Computed values

- Co3Se4O10Cl2 (C2/m): r2SCAN+U vib. entropy (50 K) 48 J/(mol K), vib. entropy (100 K) 144 J/(mol K), vib. entropy (200 K) 323 J/(mol K), vib. entropy (298 K) 462 J/(mol K), vib. entropy (600 K) 752 J/(mol K), vib. entropy (1000 K) 982 J/(mol K)
- orthorhombic ScTi₅Fe₆ (No. 71): r²SCAN energy above the ground-state hull 55 meV per atom, crystal binding energy relative to isolated atoms 4.78 eV per atom, total DOS at the Fermi energy 0.21 per eV per atom, band value of the electronic specific heat coefficient 5.8 mJ/(mol K²), crystal density 6.59 g/cm3
- hexagonal Co₅Ge₂ (No. 185): r²SCAN energy above the ground-state hull 81 meV per atom, crystal binding energy relative to isolated atoms 4.46 eV per atom, total DOS at the Fermi energy 0.81 per eV per atom, band value of the electronic specific heat coefficient 13.37 mJ/(mol K²), crystal density 8.95 g/cm3
- monoclinic K₂U₂HfTe₆ (No. 12): r2SCAN+rVV10 energy above the ground-state hull 35 meV per atom, crystal binding energy relative to isolated atoms 4.37 eV per atom, total DOS at the Fermi energy 0.05 per eV per atom, band value of the electronic specific heat coefficient 1.4 mJ/(mol K²), crystal density 6.07 g/cm3, ΔEf with SOC -1.120 eV per atom
- orthorhombic YPu₃Te₄ (No. 65): r2SCAN+rVV10 energy above the ground-state hull 0.0 meV per atom, crystal binding energy relative to isolated atoms 4.67 eV per atom, total DOS at the Fermi energy 0.84 per eV per atom, band value of the electronic specific heat coefficient 15.76 mJ/(mol K²), crystal density 9.01 g/cm3, ΔEf with SOC -1.412 eV per atom
- orthorhombic Pt₇Ag₃ (No. 38): r²SCAN energy above the ground-state hull 73 meV per atom, crystal binding energy relative to isolated atoms 4.81 eV per atom, total DOS at the Fermi energy 0.98 per eV per atom, band value of the electronic specific heat coefficient 23.0 mJ/(mol K²), crystal density 17.81 g/cm3
- rhombohedral Y₃ScP₄ (No. 166): r2SCAN, harmonic, at constant volume r2SCAN harmonic phonon heat capacity at 298 K 181.6 J/(mol K)
- triclinic RuP₂O₇ (No. 2): r²SCAN vib. entropy (50 K) 8 J/(mol K), vib. entropy (100 K) 32 J/(mol K), vib. entropy (200 K) 90 J/(mol K), vib. entropy (298 K) 144 J/(mol K), vib. entropy (600 K) 274 J/(mol K), vib. entropy (1000 K) 389 J/(mol K)
- cubic NbLiCu₄ (No. 216): PBEsol+DMFT Sommerfeld coefficient γ 10.710 mJ/(mol K²)
- trigonal PtAs (No. 164): r2SCAN, harmonic, at constant volume r2SCAN harmonic phonon heat capacity at 298 K 47.2 J/(mol K)
- tetragonal BaS₂ (No. 140): r2SCAN+rVV10 CV at 50 K 26.7 J/(mol K), CV at 100 K 49.8 J/(mol K), CV at 200 K 64.8 J/(mol K), CV at 298 K 69.6 J/(mol K), CV at 600 K 73.5 J/(mol K), CV at 1000 K 74.4 J/(mol K)
- trigonal CaEuZn₂Ge₂ (No. 164): r²SCAN energy above the ground-state hull 1 meV per atom, crystal binding energy relative to isolated atoms 3.14 eV per atom, total DOS at the Fermi energy 0.26 per eV per atom, band value of the electronic specific heat coefficient 3.60 mJ/(mol K²), crystal density 5.84 g/cm3